Simulation summary

wurtzite BeSe (P63mc), holes | HSE06 + spin-orbit coupling | Seebeck coefficient α for a doping density of 1e+18/cm³ at 600 K: 552 μV K⁻¹ | Seebeck coefficient α for a doping density of 1e+19/cm³ at 600 K: 358 μV K⁻¹ | Seebeck coefficient α for a doping density of 1e+20/cm³ at 600 K: 186 μV K⁻¹ | Seebeck coefficient α for a doping density of 1e+21/cm³ at 600 K: 65 μV K⁻¹
Mg2CdZnSe4 (I-42m, no. 121), n-type carriers | r2SCAN + spin-orbit coupling | Seebeck coefficient α for a doping density of 1e+18/cm³ at 600 K: -361 μV K⁻¹ | Seebeck coefficient α for a doping density of 1e+19/cm³ at 600 K: -176 μV K⁻¹ | Seebeck coefficient α for a doping density of 1e+20/cm³ at 600 K: -55 μV K⁻¹
scheelite-type BaWO4, n-type carriers | HSE06 + spin-orbit coupling | Seebeck coefficient α for a doping density of 1e+18/cm³ at 600 K: -781 μV K⁻¹ | Seebeck coefficient α for a doping density of 1e+19/cm³ at 600 K: -582 μV K⁻¹ | Seebeck coefficient α for a doping density of 1e+20/cm³ at 600 K: -385 μV K⁻¹ | Seebeck coefficient α for a doping density of 1e+21/cm³ at 600 K: -196 μV K⁻¹
ordered Cd0.25Zn0.75O (P3m1, no. 156), n-type carriers | r2SCAN + spin-orbit coupling (remark: The undoped crystal's own electrons and holes change the coefficient by 10 μV/K or more up to 10¹⁸ per cm³ at 900 K, and the second set's often at heavier doping and lower temperature too. Those values hang on the gap, and on giving electrons and holes the same relaxation time. r2SCAN usually makes a gap too narrow. HSE06 gives these bands a gap of 1.70 eV) | Seebeck coefficient α for a doping density of 1e+18/cm³ at 600 K: -346 μV K⁻¹ | Seebeck coefficient α for a doping density of 1e+19/cm³ at 600 K: -170 μV K⁻¹ | Seebeck coefficient α for a doping density of 1e+20/cm³ at 600 K: -59 μV K⁻¹
Ba3Zn5In2O11 (F-43m, no. 216), positive charge carriers (holes) | r2SCAN + spin-orbit coupling (remark: The holes are so heavy that they may hop rather than move in bands, which the calculation assumes) | Seebeck coefficient α for a doping density of 1e+18/cm³ at 600 K: 805 μV K⁻¹ | Seebeck coefficient α for a doping density of 1e+19/cm³ at 600 K: 607 μV K⁻¹ | Seebeck coefficient α for a doping density of 1e+20/cm³ at 600 K: 408 μV K⁻¹ | Seebeck coefficient α for a doping density of 1e+21/cm³ at 600 K: 208 μV K⁻¹
Y6UO12 (R-3, no. 148), n-type carriers | HSE06 + spin-orbit coupling (remark: The electrons are so heavy that they may hop rather than move in bands, which the calculation assumes) | Seebeck coefficient α for a doping density of 1e+18/cm³ at 600 K: -760 μV K⁻¹ | Seebeck coefficient α for a doping density of 1e+19/cm³ at 600 K: -562 μV K⁻¹ | Seebeck coefficient α for a doping density of 1e+20/cm³ at 600 K: -362 μV K⁻¹ | Seebeck coefficient α for a doping density of 1e+21/cm³ at 600 K: -153 μV K⁻¹
ErBi2O4I (P4/mmm), electrons | HSE06 | Seebeck coefficient α for a doping density of 1e+18/cm³ at 600 K: -404 μV K⁻¹ | Seebeck coefficient α for a doping density of 1e+19/cm³ at 600 K: -214 μV K⁻¹ | Seebeck coefficient α for a doping density of 1e+20/cm³ at 600 K: -72 μV K⁻¹
La5AgS8 (I-4), holes | r2SCAN + spin-orbit coupling | Seebeck coefficient α for a doping density of 1e+18/cm³ at 600 K: 682 μV K⁻¹ | Seebeck coefficient α for a doping density of 1e+19/cm³ at 600 K: 484 μV K⁻¹ | Seebeck coefficient α for a doping density of 1e+20/cm³ at 600 K: 286 μV K⁻¹ | Seebeck coefficient α for a doping density of 1e+21/cm³ at 600 K: 92 μV K⁻¹
HfTi2O6 (C2/m, no. 12), n-type carriers | r2SCAN + spin-orbit coupling | Seebeck coefficient α for a doping density of 1e+18/cm³ at 600 K: -703 μV K⁻¹ | Seebeck coefficient α for a doping density of 1e+19/cm³ at 600 K: -505 μV K⁻¹ | Seebeck coefficient α for a doping density of 1e+20/cm³ at 600 K: -311 μV K⁻¹ | Seebeck coefficient α for a doping density of 1e+21/cm³ at 600 K: -137 μV K⁻¹
AlSnSe2 (I4/mcm), holes | r2SCAN + spin-orbit coupling (remark: The undoped crystal's own electrons and holes change the coefficient by 10 μV/K or more up to 10²¹ per cm³ at 300 K, up to 10²¹ at 600 K and up to 10²¹ at 900 K, and the second set's often at heavier doping and lower temperature too. Those values, of which some even have their sign reversed, hang on the overlap, and on giving electrons and holes the same relaxation time. r2SCAN can close a real gap. HSE06 gives these bands no gap) | Seebeck coefficient α for a doping density of 1e+18/cm³ at 600 K: -7 μV K⁻¹ | Seebeck coefficient α for a doping density of 1e+19/cm³ at 600 K: -7 μV K⁻¹ | Seebeck coefficient α for a doping density of 1e+20/cm³ at 600 K: -7 μV K⁻¹ | Seebeck coefficient α for a doping density of 1e+21/cm³ at 600 K: -7 μV K⁻¹
huntite-type HoAl3(BO3)4, positive charge carriers (holes) | HSE06 (remark: The holes are so heavy that they may hop rather than move in bands, which the calculation assumes) | Seebeck coefficient α for a doping density of 1e+18/cm³ at 600 K: 926 μV K⁻¹ | Seebeck coefficient α for a doping density of 1e+19/cm³ at 600 K: 728 μV K⁻¹ | Seebeck coefficient α for a doping density of 1e+20/cm³ at 600 K: 530 μV K⁻¹ | Seebeck coefficient α for a doping density of 1e+21/cm³ at 600 K: 335 μV K⁻¹
PrPdP (P63/mmc, no. 194), n-type carriers | HSE06 | Seebeck coefficient α for a doping density of 1e+18/cm³ at 600 K: -15 μV K⁻¹ | Seebeck coefficient α for a doping density of 1e+19/cm³ at 600 K: -15 μV K⁻¹ | Seebeck coefficient α for a doping density of 1e+20/cm³ at 600 K: -15 μV K⁻¹ | Seebeck coefficient α for a doping density of 1e+21/cm³ at 600 K: -21 μV K⁻¹
PtS2 (R-3m, no. 166), n-type carriers | HSE06 + spin-orbit coupling | Seebeck coefficient α for a doping density of 1e+18/cm³ at 600 K: -695 μV K⁻¹ | Seebeck coefficient α for a doping density of 1e+19/cm³ at 600 K: -497 μV K⁻¹ | Seebeck coefficient α for a doping density of 1e+20/cm³ at 600 K: -303 μV K⁻¹ | Seebeck coefficient α for a doping density of 1e+21/cm³ at 600 K: -133 μV K⁻¹
Ag2GeSiTe4 (Fmm2), holes | r2SCAN + spin-orbit coupling (remark: The undoped crystal's own electrons and holes change the coefficient by 10 μV/K or more up to 10¹⁸ per cm³ at 300 K, up to 10¹⁹ at 600 K and up to 10²⁰ at 900 K, and the second set's often at heavier doping and lower temperature too. Those values, of which some even have their sign reversed, hang on the gap, and on giving electrons and holes the same relaxation time. r2SCAN usually makes a gap too narrow. HSE06 gives these bands a gap of 0.41 eV) | Seebeck coefficient α for a doping density of 1e+18/cm³ at 600 K: -4 μV K⁻¹ | Seebeck coefficient α for a doping density of 1e+19/cm³ at 600 K: 140 μV K⁻¹ | Seebeck coefficient α for a doping density of 1e+20/cm³ at 600 K: 180 μV K⁻¹ | Seebeck coefficient α for a doping density of 1e+21/cm³ at 600 K: 86 μV K⁻¹
SrP3 (C2/m, no. 12), n-type carriers | HSE06 + spin-orbit coupling | Seebeck coefficient α for a doping density of 1e+18/cm³ at 600 K: -551 μV K⁻¹ | Seebeck coefficient α for a doping density of 1e+19/cm³ at 600 K: -356 μV K⁻¹ | Seebeck coefficient α for a doping density of 1e+20/cm³ at 600 K: -181 μV K⁻¹ | Seebeck coefficient α for a doping density of 1e+21/cm³ at 600 K: -51 μV K⁻¹
RbH2PO4·H2O (P21/c, no. 14), n-type carriers | r2SCAN + spin-orbit coupling | Seebeck coefficient α for a doping density of 1e+18/cm³ at 600 K: -495 μV K⁻¹ | Seebeck coefficient α for a doping density of 1e+19/cm³ at 600 K: -300 μV K⁻¹ | Seebeck coefficient α for a doping density of 1e+20/cm³ at 600 K: -125 μV K⁻¹
ZrNb3O6 (R-3, no. 148), positive charge carriers (holes) | HSE06 + spin-orbit coupling | Seebeck coefficient α for a doping density of 1e+18/cm³ at 600 K: 702 μV K⁻¹ | Seebeck coefficient α for a doping density of 1e+19/cm³ at 600 K: 504 μV K⁻¹ | Seebeck coefficient α for a doping density of 1e+20/cm³ at 600 K: 307 μV K⁻¹ | Seebeck coefficient α for a doping density of 1e+21/cm³ at 600 K: 119 μV K⁻¹
pyrochlore-type In2Si2O7, positive charge carriers (holes) | r2SCAN + spin-orbit coupling | Seebeck coefficient α for a doping density of 1e+18/cm³ at 600 K: 833 μV K⁻¹ | Seebeck coefficient α for a doping density of 1e+19/cm³ at 600 K: 634 μV K⁻¹ | Seebeck coefficient α for a doping density of 1e+20/cm³ at 600 K: 436 μV K⁻¹ | Seebeck coefficient α for a doping density of 1e+21/cm³ at 600 K: 237 μV K⁻¹
NaCuSe (P4/nmm, no. 129), positive charge carriers (holes) | r2SCAN + spin-orbit coupling (remark: The undoped crystal's own electrons and holes change the coefficient by 10 μV/K or more up to 10¹⁸ per cm³ at 600 K and up to 10¹⁹ at 900 K, and the second set's often at heavier doping and lower temperature too. Those values, of which some even have their sign reversed, hang on the gap, and on giving electrons and holes the same relaxation time. r2SCAN usually makes a gap too narrow. HSE06 gives these bands a gap of 1.16 eV) | Seebeck coefficient α for a doping density of 1e+18/cm³ at 600 K: 524 μV K⁻¹ | Seebeck coefficient α for a doping density of 1e+19/cm³ at 600 K: 486 μV K⁻¹ | Seebeck coefficient α for a doping density of 1e+20/cm³ at 600 K: 297 μV K⁻¹ | Seebeck coefficient α for a doping density of 1e+21/cm³ at 600 K: 132 μV K⁻¹
RbSbS2 (P-1), electrons | HSE06 + spin-orbit coupling | Seebeck coefficient α for a doping density of 1e+18/cm³ at 600 K: -706 μV K⁻¹ | Seebeck coefficient α for a doping density of 1e+19/cm³ at 600 K: -508 μV K⁻¹ | Seebeck coefficient α for a doping density of 1e+20/cm³ at 600 K: -310 μV K⁻¹ | Seebeck coefficient α for a doping density of 1e+21/cm³ at 600 K: -119 μV K⁻¹
elpasolite Cs2NaBiF6 (Fm-3m), holes | HSE06 + spin-orbit coupling (remark: The holes are so heavy that they may hop rather than move in bands, which the calculation assumes) | Seebeck coefficient α for a doping density of 1e+18/cm³ at 600 K: 826 μV K⁻¹ | Seebeck coefficient α for a doping density of 1e+19/cm³ at 600 K: 628 μV K⁻¹ | Seebeck coefficient α for a doping density of 1e+20/cm³ at 600 K: 429 μV K⁻¹ | Seebeck coefficient α for a doping density of 1e+21/cm³ at 600 K: 226 μV K⁻¹
LiB2N2H11 (P21/c, no. 14), positive charge carriers (holes) | r2SCAN + spin-orbit coupling | Seebeck coefficient α for a doping density of 1e+18/cm³ at 600 K: 810 μV K⁻¹ | Seebeck coefficient α for a doping density of 1e+19/cm³ at 600 K: 612 μV K⁻¹ | Seebeck coefficient α for a doping density of 1e+20/cm³ at 600 K: 414 μV K⁻¹ | Seebeck coefficient α for a doping density of 1e+21/cm³ at 600 K: 216 μV K⁻¹
PbTi2O6 (C2/m, no. 12), positive charge carriers (holes) | r2SCAN + spin-orbit coupling (remark: The undoped crystal's own electrons and holes change the coefficient by 10 μV/K or more up to 10¹⁸ per cm³ at 900 K, and the second set's often at heavier doping and lower temperature too. Those values hang on the gap, and on giving electrons and holes the same relaxation time. r2SCAN usually makes a gap too narrow. HSE06 gives these bands a gap of 2.24 eV) | Seebeck coefficient α for a doping density of 1e+18/cm³ at 600 K: 796 μV K⁻¹ | Seebeck coefficient α for a doping density of 1e+19/cm³ at 600 K: 597 μV K⁻¹ | Seebeck coefficient α for a doping density of 1e+20/cm³ at 600 K: 399 μV K⁻¹ | Seebeck coefficient α for a doping density of 1e+21/cm³ at 600 K: 208 μV K⁻¹
SrLaTa2O3N3 (P1, no. 1), positive charge carriers (holes) | HSE06 + spin-orbit coupling | Seebeck coefficient α for a doping density of 1e+18/cm³ at 600 K: 694 μV K⁻¹ | Seebeck coefficient α for a doping density of 1e+19/cm³ at 600 K: 496 μV K⁻¹ | Seebeck coefficient α for a doping density of 1e+20/cm³ at 600 K: 299 μV K⁻¹ | Seebeck coefficient α for a doping density of 1e+21/cm³ at 600 K: 116 μV K⁻¹
LiMnO4·3H2O (P63mc, no. 186), n-type carriers | r2SCAN + spin-orbit coupling (remark: The electrons are so heavy that they may hop rather than move in bands, which the calculation assumes) | Seebeck coefficient α for a doping density of 1e+18/cm³ at 600 K: -897 μV K⁻¹ | Seebeck coefficient α for a doping density of 1e+19/cm³ at 600 K: -699 μV K⁻¹ | Seebeck coefficient α for a doping density of 1e+20/cm³ at 600 K: -500 μV K⁻¹ | Seebeck coefficient α for a doping density of 1e+21/cm³ at 600 K: -301 μV K⁻¹
Ca2Hf7O16 (R-3, no. 148), positive charge carriers (holes) | r2SCAN + spin-orbit coupling | Seebeck coefficient α for a doping density of 1e+18/cm³ at 600 K: 735 μV K⁻¹ | Seebeck coefficient α for a doping density of 1e+19/cm³ at 600 K: 537 μV K⁻¹ | Seebeck coefficient α for a doping density of 1e+20/cm³ at 600 K: 338 μV K⁻¹ | Seebeck coefficient α for a doping density of 1e+21/cm³ at 600 K: 145 μV K⁻¹
AsSeS (P21, no. 4), positive charge carriers (holes) | r2SCAN + spin-orbit coupling (remark: The undoped crystal's own electrons and holes change the coefficient by 10 μV/K or more up to 10¹⁸ per cm³ at 900 K, and the second set's often at heavier doping and lower temperature too. Those values hang on the gap, and on giving electrons and holes the same relaxation time. r2SCAN usually makes a gap too narrow. HSE06 gives these bands a gap of 1.90 eV) | Seebeck coefficient α for a doping density of 1e+18/cm³ at 600 K: 660 μV K⁻¹ | Seebeck coefficient α for a doping density of 1e+19/cm³ at 600 K: 462 μV K⁻¹ | Seebeck coefficient α for a doping density of 1e+20/cm³ at 600 K: 271 μV K⁻¹ | Seebeck coefficient α for a doping density of 1e+21/cm³ at 600 K: 104 μV K⁻¹
Mg2Pt3O8 (C2/m), electrons | HSE06 + spin-orbit coupling | Seebeck coefficient α for a doping density of 1e+18/cm³ at 600 K: -747 μV K⁻¹ | Seebeck coefficient α for a doping density of 1e+19/cm³ at 600 K: -548 μV K⁻¹ | Seebeck coefficient α for a doping density of 1e+20/cm³ at 600 K: -351 μV K⁻¹ | Seebeck coefficient α for a doping density of 1e+21/cm³ at 600 K: -157 μV K⁻¹
itsiite (Ba2CaSi4B2O14), n-type carriers | r2SCAN + spin-orbit coupling | Seebeck coefficient α for a doping density of 1e+18/cm³ at 600 K: -507 μV K⁻¹ | Seebeck coefficient α for a doping density of 1e+19/cm³ at 600 K: -311 μV K⁻¹ | Seebeck coefficient α for a doping density of 1e+20/cm³ at 600 K: -134 μV K⁻¹
α-SrCN2 (Pnma, no. 62), positive charge carriers (holes) | r2SCAN + spin-orbit coupling | Seebeck coefficient α for a doping density of 1e+18/cm³ at 600 K: 740 μV K⁻¹ | Seebeck coefficient α for a doping density of 1e+19/cm³ at 600 K: 542 μV K⁻¹ | Seebeck coefficient α for a doping density of 1e+20/cm³ at 600 K: 348 μV K⁻¹ | Seebeck coefficient α for a doping density of 1e+21/cm³ at 600 K: 183 μV K⁻¹
Sc2Se3 (C2/m), holes | r2SCAN + spin-orbit coupling (remark: The undoped crystal's own electrons and holes change the coefficient by 10 μV/K or more up to 10¹⁸ per cm³ at 900 K, and the second set's often at heavier doping and lower temperature too. Those values hang on the gap, and on giving electrons and holes the same relaxation time. r2SCAN usually makes a gap too narrow. HSE06 gives these bands a gap of 1.24 eV) | Seebeck coefficient α for a doping density of 1e+18/cm³ at 600 K: 537 μV K⁻¹ | Seebeck coefficient α for a doping density of 1e+19/cm³ at 600 K: 342 μV K⁻¹ | Seebeck coefficient α for a doping density of 1e+20/cm³ at 600 K: 161 μV K⁻¹ | Seebeck coefficient α for a doping density of 1e+21/cm³ at 600 K: 56 μV K⁻¹
MoS2 (P63/mmc, no. 194), n-type carriers | r2SCAN + spin-orbit coupling | Seebeck coefficient α for a doping density of 1e+18/cm³ at 600 K: -710 μV K⁻¹ | Seebeck coefficient α for a doping density of 1e+19/cm³ at 600 K: -512 μV K⁻¹ | Seebeck coefficient α for a doping density of 1e+20/cm³ at 600 K: -316 μV K⁻¹ | Seebeck coefficient α for a doping density of 1e+21/cm³ at 600 K: -142 μV K⁻¹